First-principles data

H1 Te2 V1 (R3m) was studied in PET-OMat-S+D3(BJ) (machine-learned potential), where its c44 equals 23.01 GPa and its ν (Hill average) equals 0.251.
Al2 N1 Y6 (Fm-3m) was studied in r²SCAN, where its compression modulus equals 64 GPa.
Within r²SCAN, Y2HfN3 (Immm) is found to have a reflectivity for light of wavelength 450 nm of 14 %, a reflectivity for light of wavelength 550 nm of 2 %, a reflectivity for light of wavelength 633 nm of 58 % and a reflectivity for light of wavelength 650 nm of 67 %.
Cu1 Fe1 Mn1 Te4 (P4₁22) was studied in r²SCAN, where its C11 equals 82.1 GPa, its C12 equals 41.5 GPa, its C13 equals 45.1 GPa, its C33 equals 78.4 GPa, its C44 equals 20.4 GPa and its C66 equals 16.2 GPa.
RbK2Na3Br6 (C2/m) was studied in r2SCAN+rVV10, where its shortest Na–Br distance equals 2.97 Å, its shortest K–Br distance equals 3.24 Å and its shortest Rb–Br distance equals 3.31 Å.
Within r²SCAN, a neutral missing palladium atom in D024 ZrPd₃ (P6₃/mmc) (6g (0.5, 0, 0), palladium-rich growth) is found to have an energy of formation with atoms fixed at their unrelaxed positions of 2.24 eV and a ΔM_tot of 0.0 Bohr magnetons.
Neutral interstitial hydrogen in Al1 Ti2 (I4/mmm) (27-site supercell) was studied in r²SCAN, where its largest host-atom relaxation distance equals 0.237 Å.
Fe1 Ni14 Rh1 (Amm2) was studied in r²SCAN, where its net magnetization equals 0.88 μB/atom.
Within r²SCAN, Ca3 Sn1 (P6₃/m) is found to have a compression modulus of 26 GPa.
Pd3 Rh1 V2 (Pmm2) was studied in r²SCAN, where its C44 equals 119 GPa, its C55 equals 45.4 GPa and its C66 equals 117 GPa.
Within r²SCAN, amorphous Mo₆₂B₃₈ alloy (remark: a learned potential made the glass) is found to have a harmonic vibrational heat capacity per unit mass at 100 K of 0.152 J/g·K, a harmonic vibrational heat capacity per unit mass at 150 K of 0.217 J/g·K, a harmonic vibrational heat capacity per unit mass at 200 K of 0.262 J/g·K, a harmonic vibrational heat capacity per unit mass at 250 K of 0.293 J/g·K, a harmonic vibrational heat capacity per unit mass at 300 K of 0.315 J/g·K and a harmonic vibrational heat capacity per unit mass at 400 K of 0.343 J/g·K.
Within MS-B86bl, In1 O3 Sb1 (R3m) (under 4.5 GPa) is found to have an average volume per atom of 15.5 A^3/atom.
C₅H₃ClN₂O₂ (P1) (under 2 GPa) was studied in rVV10, where its softest optical mode frequency at q = 0 (negative if unstable) equals 74.14 1/cm.
Within PET-MAD, harmonic, on a structure that the potential relaxed and DFT didn't, Ag1 Mo1 O5 Sc1 (Cmce) is found to have a minimum optical mode frequency at Γ from a machine-learning force field (MLFF, imaginary modes negative) of -24 1/cm, a highest Γ-point phonon frequency without LO-TO splitting (machine-learning potential) of 948 1/cm, a lowest cell-doubling zone-boundary phonon frequency (MLIP, imaginary modes shown as negative) of -10 1/cm, an imaginary soft-mode frequency from an ML potential (most negative value, 0 if none) of -24 1/cm and an upper limit of the phonon spectrum predicted by an ML potential of 967 1/cm.
tetragonal lanthanum oxyfluoride (101) deposited on hexagonal cobalt (10-10) was studied in r2SCAN+rVV10 (remark: this method missed its lab check), where its zero-frequency relative permittivity of the film's bulk crystal in the out-of-plane direction equals 13.5 and its bulk ε∞,zz of the film material (z along the film normal) equals 3.42.
Within HSE, a vacancy–vacancy defect pair (v(N)–v(Al)) in wurtzite AlN (P6₃mc) (remark: another spin is within 0.1 eV) is found to have a net magnetic moment of the defect with charge +3 of 1 Bohr magnetons and a net magnetic moment of the defect with charge +2 of 0 Bohr magnetons.